Simulation summary

With r2SCAN, we obtain for AlAs an orientation-averaged linear expansion coefficient α(300 K) of 4.5 ×10⁻⁶ K⁻¹, a mean α_L (300–1000 K) of 5.3 ×10⁻⁶ K⁻¹, a mean linear CTE at room temperature (full QHA) of 4.6 ×10⁻⁶ K⁻¹, a Grüneisen parameter γ at room temperature of 0.63, a rate of pressure rise with temperature at constant volume at room temperature of 1.0 MPa/K and a relative volume increase due to zero-point motion of 0.43 % of volume. In experiments on it, the linear thermal expansion coefficient is 5.2 10⁻⁶/K (300 K) and the Grüneisen parameter is 0.66 (high-temperature value, thermal expansion).
Calculations on ZnO with r2SCAN yield an orientation-averaged linear expansion coefficient α(300 K) of 3.8 ×10⁻⁶ K⁻¹, a mean α_L (300–1000 K) of 5.4 ×10⁻⁶ K⁻¹, a mean linear CTE at room temperature (full QHA) of 3.9 ×10⁻⁶ K⁻¹, a Grüneisen parameter γ at room temperature of 0.60, a rate of pressure rise with temperature at constant volume at room temperature of 1.7 MPa/K and a relative volume increase due to zero-point motion of 0.70 % of volume. Experimentally, it has a linear thermal expansion coefficient of 6.77 10⁻⁶/K (wurtzite) and a Grüneisen parameter of 0.66 (298 K).